First-principles data

Task: estimate the DFT-HSE06 result for Rb2NaCu2Cl6 [C2/m].
Answer: highest Cu on-site moment magnitude within atom-centered spheres 0.35 Bohr magnetons

Q: What does DFT-HSE06 give for Fr2RbPbF6 [Fm-3m]?
A: The highest Pb on-site moment magnitude within atom-centered spheres is 0.19 Bohr magnetons and the highest F on-site moment magnitude within atom-centered spheres is 0.10 Bohr magnetons.

Q: What does DFT-HSE06 give for La2ZnRhO6 [R-3]?
A: The highest Rh on-site moment magnitude within atom-centered spheres is 0.59 Bohr magnetons.

Task: estimate the DFT-HSE06 result for Sr2V2OF10 [Cmce].
Answer: highest V on-site moment magnitude within atom-centered spheres 1.18 Bohr magnetons

Q: What does DFT-HSE06 give for Li2AgP4O12 [P-1]?
A: The highest Ag on-site moment magnitude within atom-centered spheres is 0.56 Bohr magnetons.

Q: What does DFT-HSE06 give for FrZnF4 [I4/mcm]?
A: The highest Zn on-site moment magnitude within atom-centered spheres is 0.30 Bohr magnetons and the highest F on-site moment magnitude within atom-centered spheres is 0.18 Bohr magnetons.

Q: What does DFT-HSE06 give for CuZnP2O7 [P2_1/c]?
A: The highest Cu on-site moment magnitude within atom-centered spheres is 0.79 Bohr magnetons.

Q: What does DFT-HSE06 give for LiNiInF6 [P4_2nm]?
A: The highest Ni on-site moment magnitude within atom-centered spheres is 1.77 Bohr magnetons.

Q: What does DFT-HSE06 give for K2MnIn2O6 [C2/m]?
A: The highest Mn on-site moment magnitude within atom-centered spheres is 2.77 Bohr magnetons.

Task: estimate the DFT-HSE06 result for LiGaCr4O8 [F-43m].
Answer: highest Cr on-site moment magnitude within atom-centered spheres 2.42 Bohr magnetons

Task: estimate the DFT-HSE06 result for TlNiInCl6 [P312].
Answer: highest Ni on-site moment magnitude within atom-centered spheres 1.69 Bohr magnetons

Task: estimate the DFT-HSE06 result for ScWO4 [Cmmm].
Answer: highest W on-site moment magnitude within atom-centered spheres 0.44 Bohr magnetons

Task: estimate the DFT-HSE06 result for CaNiSi2O6 clinopyroxene.
Answer: highest Ni on-site moment magnitude within atom-centered spheres 1.74 Bohr magnetons

Task: estimate the DFT-HSE06 result for Rb6IF12 [R-3].
Answer: highest F on-site moment magnitude within atom-centered spheres 0.17 Bohr magnetons

Task: estimate the DFT-HSE06 result for Ca2MgFeO6 [C2/m].
Answer: highest Fe on-site moment magnitude within atom-centered spheres 2.50 Bohr magnetons and highest O on-site moment magnitude within atom-centered spheres 0.20 Bohr magnetons

Q: What does DFT-HSE06 give for Cs2RbTiBr6 [Pmmn]?
A: The highest Ti on-site moment magnitude within atom-centered spheres is 0.86 Bohr magnetons.